optB88-vdW gives a neutral Zr vacancy (next to 3 Se and 3 Te) in ZrPtSe2Te2 in P3m1 (36-atom cell, from the pure elements) (remark: doubtful: it includes the strain energy of another functional's geometry) a formation energy of 4.91 eV.
HSE06 predicts that a neutral Ru vacancy (site 1 of 2) in Y5Ru2Au in Fmmm (32-atom cell, from the pure elements) (remark: doubtful: it includes the strain energy of another functional's geometry) has a formation energy of 1.25 eV.
r2SCAN+rVV10 predicts that the V_Cs (q = 0) defect in double perovskite Cs2AgAuCl6 in No. 139 (Cs-rich limit) has a formation energy of 5.21 eV.
PBEsol predicts that the V_K (q = 0) defect in KTiF2Cl2 in No. 123 (supercell size: 24 atoms, reference: pure elements) has a formation energy of 2.33 eV.
r²SCAN gives a neutral Hf interstitial in VHf3TaS10 in P3m1 (45-atom cell, from the pure elements) (remark: doubtful: it includes the strain energy of another functional's geometry) a formation energy of -1.20 eV.
r²SCAN predicts that a neutral Ca vacancy in CaFeIrSi2 in I-4m2 (Ca-rich) has a formation energy of 3.51 eV.
PET-MAD-S 1.6 (machine-learned potential) gives the Ag_Ca (q = 0) defect in CaLa4Ag5 in No. 123 (supercell size: 40 atoms, reference: pure elements) a formation energy of 1.02 eV.
AM05 gives the V_Sr (q = 0) defect (8-fold site) in Sr4HfO6 in No. 167 (supercell size: 44 atoms, reference: pure elements) (remark: doubtful: it includes the strain energy of another functional's geometry) a formation energy of 7.97 eV.